Computed values

## AuNiS2 in R-3m, No. 166
DFT (r2SCAN) results
energy above hull: 0.0 meV/atom
cohesive energy: 3.83 eV/atom
states at Fermi level: 0.38 per eV per atom
unenhanced Sommerfeld coefficient: 3.64 mJ/(mol K²)
density: 7.54 g/cm³
formation energy with spin-orbit coupling: -0.331 eV/atom